BaCa2(CO3)2F2 (Cmcm) by r2SCAN => unit cell volume 687.4 Å³, number of formula units Z 4